Computed values

[RPBE] Y-Ni-Zn compound YNi4Zn (F-43m), (111)-oriented surface: non-dissociative N2 adsorption energy with the RPBE functional = -0.29 eV